With PET-OMat-S (machine-learned potential), we obtain for HfPtNi₂Si₄ (space group Pm) a cell volume (8 atoms) of 117.7 Å³.

With PET-OMat-S (machine-learned potential), we obtain for LiAu₂ (space group P3̄m1) a cell volume of 49.48 Å³ and a number of atoms in the cell of 3.

With DFT (r2SCAN), we obtain for TiV₇O₁₂ (space group P1) a cell volume of 200.4 Å³ and a number of atoms in the cell of 20.

With r2SCAN+rVV10, we obtain for NaPb₄Se₅ (space group Immm) a cell volume of 553.4 Å³, a number of formula units Z of 2 and a volume per atom of 27.67 Å³.

With r2SCAN-L, we obtain for MgY₃C (space group Pm3̄m) a cell volume (Z = 1) of 122.6 Å³ and a volume per atom of 24.53 Å³.

Calculations on Nb₂V₃W (space group R3̄m) with DFT (r2SCAN) yield a cell volume (hexagonal axes) of 282.1 Å³ and a number of atoms in the cell of 18.

Calculations on Hf2Ni2Au (space group P4/mbm) with DFT (r2SCAN) yield a cell volume (Z = 2) of 157.4 Å³.

Calculations on cubic Laves phase NbCr₂ with r2SCAN0 yield a cell volume (24 atoms) of 388.3 Å³.

Calculations on CuTiS₂ (space group P2/m) with r2SCAN+rVV10 yield a cell volume (8 atoms) of 129.3 Å³.

Calculations on Al₅Sb₃As₂ (space group I4̄m2) with DFT (PBEsol) yield a cell volume of 533.2 Å³, a number of formula units Z of 2 and a volume per atom of 26.66 Å³.

Calculations on inverse Heusler Fe₂CoGa with hybrid DFT (HSE06) yield a cell volume (Z = 4) of 207.0 Å³.

Calculations on GaVI3 (space group R3c) with r2SCAN+rVV10 yield a cell volume (hexagonal axes, 30 atoms) of 1006 Å³.

With hybrid DFT (HSE06), we obtain for Cd₃Hg₅S₆Se₂ (space group P3m1) a cell volume of 427.4 Å³, a number of formula units Z of 1 and a volume per atom of 26.71 Å³.

With DFT (r2SCAN), we obtain for Y₃ZnN (space group Pm3̄m) a cell volume of 108.1 Å³ and a number of formula units Z of 1.

With DFT (r2SCAN), we obtain for Ba₈Rh₂Ag (space group C2/m) a cell volume of 1007 Å³, a number of formula units Z of 2 and a volume per atom of 45.76 Å³.

With rigid-ion Morse (force field), we obtain for double perovskite Ca₂TiSiO₆ a cell volume of 419.4 Å³ and a number of atoms in the cell of 40.

Calculations on GaAlN₂ (space group P3m1) with DFT (PBE) yield a cell volume (4 atoms) of 44.82 Å³ and a volume per atom of 11.20 Å³.

With DFT (PBEsol), we obtain for La₂In₂Si₃Ge (space group P3m1) a cell volume of 186.5 Å³ and a number of formula units Z of 1.

With DFT (PBE), we obtain for fcc TbH₃ a cell volume (Z = 4) of 140.2 Å³.

With r2SCANh, we obtain for InGa₂₆N₂₇ (space group Fm3̄m) a cell volume of 2033 Å³ and a number of formula units Z of 4.

With hybrid DFT (HSE06), we obtain for BaPtZn₂Ge (space group I4mm) a cell volume of 214.7 Å³ and a number of formula units Z of 2.

With DFT (r2SCAN), we obtain for LiC₆ (space group P6₃/mmc) a cell volume (Z = 2) of 118.3 Å³ and a volume per atom of 8.450 Å³.

With r2SCAN+D3(BJ), we obtain for HfTiSnS₆ (space group Cm) a cell volume of 389.2 Å³, a number of atoms in the cell of 18 and a volume per atom of 21.62 Å³.

Calculations on Ag₆ZnGa₅ (space group C2/m) with DFT (r2SCAN) yield a cell volume of 403.7 Å³ and a number of atoms in the cell of 24.